First-principles data

Compound & Symmetry & Method & max. AOFM for longitudinal acoustic waves [10⁻¹⁵ s³/kg] & Maximum Brillouin figure of merit n⁷p²/(ρv) [10⁻⁹ m² s/kg] & dn_avg/dP [10⁻³ per GPa] & Maximum stress-optic coefficient [per TPa] \\
\hline
Tl$_{2}$AlF$_{5}$ & P4/mmm, tetragonal & r²SCAN+rVV10 & 15.30 & 118.1 & 15.86 & 10.32 \\
BaZr(AsO$_{4}$)$_{2}$ & C2/m, monoclinic & r²SCAN+rVV10 & 9.87 & 185 & 10.74 & 11.18 \\